First-principles data

With r2SCAN meta-GGA, we obtain for F12Ga3LiRb2 (space group R-3m, #166) a rubidium electric field gradient (V_zz) of 0.85 ×10²¹ V/m², a Rb-site field-gradient asymmetry parameter of 0.00, a magnitude of the Rb quadrupole coupling constant of 2.74 MHz, a highest nuclear quadrupole resonance frequency of rubidium of 1.37 MHz, a lithium electric field gradient (V_zz) of 0.028 ×10²¹ V/m² and a Li-site field-gradient asymmetry parameter of 0.00.

Calculations on Zr2TaC3 (space group Pnma) with r2SCAN meta-GGA yield a tantalum electric field gradient (V_zz) of 8.09 ×10²¹ V/m², a Ta-site field-gradient asymmetry parameter of 0.74, a magnitude of the Ta quadrupole coupling constant of 620 MHz and a highest nuclear quadrupole resonance frequency of tantalum of 125 MHz.

Calculations on AlMn2Sc (space group P4mm, #99) with r2SCAN meta-GGA yield a scandium electric field gradient (V_zz) of -0.04 ×10²¹ V/m², an aluminum electric field gradient (V_zz) of -1.79 ×10²¹ V/m², an Al-site field-gradient asymmetry parameter of 0.00, a magnitude of the Al quadrupole coupling constant of 6.33 MHz and a highest nuclear quadrupole resonance frequency of aluminum of 1.90 MHz.

Calculations on Mn2N8NiSr8 (space group C2/m, #12) with r2SCAN meta-GGA yield a nickel electric field gradient (V_zz) of 7.24 ×10²¹ V/m², a Ni-site field-gradient asymmetry parameter of 0.16, a magnitude of the Ni quadrupole coupling constant of 28.4 MHz, a highest nuclear quadrupole resonance frequency of nickel of 14.2 MHz, a manganese electric field gradient (V_zz) of 1.53 ×10²¹ V/m² and a Mn-site field-gradient asymmetry parameter of 0.17.

Calculations on NaAlP2O7 (sodium aluminium diphosphate) (space group P21/c, #14) with r2SCAN meta-GGA yield a sodium electric field gradient (V_zz) of -1.18 ×10²¹ V/m², a Na-site field-gradient asymmetry parameter of 0.20, a magnitude of the Na quadrupole coupling constant of 2.96 MHz, a highest nuclear quadrupole resonance frequency of sodium of 1.49 MHz, an aluminum electric field gradient (V_zz) of -0.40 ×10²¹ V/m² and an Al-site field-gradient asymmetry parameter of 0.72.

Calculations on F5MgRh (space group C2/c, #15) with r2SCAN meta-GGA yield a magnesium electric field gradient (V_zz) of 1.54 ×10²¹ V/m², a Mg-site field-gradient asymmetry parameter of 0.05, a magnitude of the Mg quadrupole coupling constant of 7.40 MHz, a highest nuclear quadrupole resonance frequency of magnesium of 2.22 MHz, a rhodium electric field gradient (V_zz) of -7.01 ×10²¹ V/m² and a Rh-site field-gradient asymmetry parameter of 0.69.

With r2SCAN meta-GGA, we obtain for H6Ni2Yb (space group P6/mmm, #191) a nickel electric field gradient (V_zz) of 8.09 ×10²¹ V/m², a Ni-site field-gradient asymmetry parameter of 0.02, a magnitude of the Ni quadrupole coupling constant of 31.7 MHz, a highest nuclear quadrupole resonance frequency of nickel of 15.8 MHz, a hydrogen electric field gradient (V_zz) of -0.49 ×10²¹ V/m² and a H-site field-gradient asymmetry parameter of 0.48.

Calculations on Sr2CoFeO6 (space group I4/mmm) with r2SCAN+U yield a strontium electric field gradient (V_zz) of -1.34 ×10²¹ V/m², a Sr-site field-gradient asymmetry parameter of 0.00, a magnitude of the Sr quadrupole coupling constant of 9.86 MHz, a highest nuclear quadrupole resonance frequency of strontium of 1.64 MHz, a cobalt electric field gradient (V_zz) of 9.89 ×10²¹ V/m² and a Co-site field-gradient asymmetry parameter of 0.00.

Calculations on AuCs3Te2 (space group R-3c, #167) with r2SCAN+rVV10 yield a cesium electric field gradient (V_zz) of 6.00 ×10²¹ V/m², a Cs-site field-gradient asymmetry parameter of 0.48, a magnitude of the Cs quadrupole coupling constant of 0.498 MHz, a highest nuclear quadrupole resonance frequency of cesium of 0.104 MHz, a tellurium electric field gradient (V_zz) of 33.1 ×10²¹ V/m² and a Te-site field-gradient asymmetry parameter of 0.00.

Calculations on CsRbSnTeS2 (space group C2/m) with r2SCAN+rVV10 yield a cesium electric field gradient (V_zz) of 3.36 ×10²¹ V/m², a Cs-site field-gradient asymmetry parameter of 0.86, a magnitude of the Cs quadrupole coupling constant of 0.279 MHz, a highest nuclear quadrupole resonance frequency of cesium of 0.055 MHz, a rubidium electric field gradient (V_zz) of 2.30 ×10²¹ V/m² and a Rb-site field-gradient asymmetry parameter of 0.66.

With r2SCAN meta-GGA, we obtain for Bi2O6Te (space group Cmce, #64) a bismuth electric field gradient (V_zz) of -30.1 ×10²¹ V/m², a Bi-site field-gradient asymmetry parameter of 0.12, a magnitude of the Bi quadrupole coupling constant of 307 MHz, a highest nuclear quadrupole resonance frequency of bismuth of 51.2 MHz, a tellurium electric field gradient (V_zz) of -26.7 ×10²¹ V/m² and a Te-site field-gradient asymmetry parameter of 0.00.

With r2SCAN meta-GGA, we obtain for Ga4Pd2Y3 (space group C2/m, #12) a palladium electric field gradient (V_zz) of 17.6 ×10²¹ V/m², a Pd-site field-gradient asymmetry parameter of 0.02, a magnitude of the Pd quadrupole coupling constant of 281 MHz and a highest nuclear quadrupole resonance frequency of palladium of 84.4 MHz.

With r2SCAN meta-GGA, we obtain for FeRbS3U (space group Cmcm, #63) a rubidium electric field gradient (V_zz) of -2.53 ×10²¹ V/m², a Rb-site field-gradient asymmetry parameter of 0.67, a magnitude of the Rb quadrupole coupling constant of 8.17 MHz, a highest nuclear quadrupole resonance frequency of rubidium of 4.38 MHz, an iron electric field gradient (V_zz) of -1.81 ×10²¹ V/m² and a Fe-site field-gradient asymmetry parameter of 0.83.

With r2SCAN meta-GGA, we obtain for B4GdRe (space group Pbam, #55) a gadolinium electric field gradient (V_zz) of -6.79 ×10²¹ V/m², a Gd-site field-gradient asymmetry parameter of 0.82, a magnitude of the Gd quadrupole coupling constant of 209 MHz, a highest nuclear quadrupole resonance frequency of gadolinium of 115 MHz, a rhenium electric field gradient (V_zz) of 8.89 ×10²¹ V/m² and a Re-site field-gradient asymmetry parameter of 0.38.

Calculations on Br2ClSc2 (space group C2/m, #12) with r2SCAN+rVV10 yield a chlorine electric field gradient (V_zz) of -1.47 ×10²¹ V/m², a Cl-site field-gradient asymmetry parameter of 0.60, a magnitude of the Cl quadrupole coupling constant of 2.91 MHz and a highest nuclear quadrupole resonance frequency of chlorine of 1.54 MHz.

Calculations on ordered LaSb0.8As0.2 (space group I4/mmm, #139) with r2SCAN+rVV10 yield an arsenic electric field gradient (V_zz) of -2.90 ×10²¹ V/m², an As-site field-gradient asymmetry parameter of 0.00, a magnitude of the As quadrupole coupling constant of 21.8 MHz and a highest nuclear quadrupole resonance frequency of arsenic of 10.9 MHz.